First-principles data

## BP(001) covered by RhO2
r²SCAN with HSE06 band edges results
remark: this method failed its lab check
electron Schottky barrier: 0.85 eV
hole Schottky barrier: 1.09 eV

## ScSi on Si(110), with segregated Sb
r²SCAN with HSE06 band edges results
remark: this method failed its lab check
electron Schottky barrier: 0.31 eV
hole Schottky barrier: 0.81 eV

## hydrogen at an interfacial interstitial position in the Ti5Si3(0001)/Si(111) contact, 2D concentration of 1.95×10¹⁴ atoms per cm²
HSE06 results
remark: an idealized interface; the same calculation in r2SCAN failed its lab check
n-type Schottky barrier height: 0.60 eV
Φ_Bp: 0.56 eV

## Pt(111) in contact with LiTaO3(10−10)
r²SCAN+rVV10 with HSE06 band edges results
electron Schottky barrier: 2.07 eV

## Si(111) covered by WSi2
r²SCAN with HSE06 band edges results
remark: this method failed its lab check
electron Schottky barrier: 0.59 eV
hole Schottky barrier: 0.53 eV
expt.: WSi2 on Si: Schottky barrier for electrons = 0.67 eV (n-type), Schottky barrier for holes = 0.44 eV (p-type)

## PrH2(110) on a Ba2PbO4(001) substrate
r²SCAN+rVV10 with HSE06 band edges results
remark: this method failed a lab check: a barrier's change between two metals on one substrate; 4f levels left out
electron Schottky barrier: -0.13 eV
hole Schottky barrier: 2.54 eV

## CdSe(000-1) covered by Rh2Ge
r²SCAN with HSE06 band edges results
remark: this method failed a lab check: a barrier's change between two contacts on one III–V crystal; this method failed a lab check: a barrier's change between two nitrides or other such compounds on Si or Ge
electron Schottky barrier: -0.11 eV
hole Schottky barrier: 1.53 eV

## ZrSi2(010) on a Ba2ZnO3(001) substrate
r²SCAN+rVV10 with HSE06 band edges results
remark: this method failed a lab check: a barrier's change between two metals on one substrate
electron Schottky barrier: 1.11 eV
hole Schottky barrier: 3.36 eV

## GaP(100) covered by V2AlC
r²SCAN with HSE06 band edges results
remark: this method failed its lab check
electron Schottky barrier: 1.11 eV
hole Schottky barrier: 1.12 eV

## RuAl(110) in contact with KCl(001)
r²SCAN+rVV10 with HSE06 band edges results
electron Schottky barrier: 2.28 eV

## Ca(110) on an AgGaTe2(101) substrate
r²SCAN+rVV10 with HSE06 band edges results
remark: this method failed a lab check: a barrier's change between two metals on one substrate
electron Schottky barrier: 0.11 eV
hole Schottky barrier: 0.95 eV

## PdTe2/single-layer MoS2
r²SCAN+rVV10 with HSE06 band edges results
remark: this method failed a lab check: a barrier's change between two contacts, against spectra
electron Schottky barrier: 0.659 eV
hole Schottky barrier: 1.42 eV